1. YCu [Pm-3m]: r²SCAN volume 21 Å³/atom
2. ordered Ni<sub>3</sub>Ge<sub>0.5</sub>Si<sub>0.5</sub> [P4/mmm]: HSE calculated band gap 0.0 eV
3. La13Ag2 [P-1]: r²SCAN states at the Fermi level 1.20 per eV per atom
4. Fm-3m MgO(100) on Fm-3m Mg2Si(110): r²SCAN+rVV10 with HSE06 band edges valence offset (film less substrate) -3.34 eV, conduction offset (film less substrate) 2.81 eV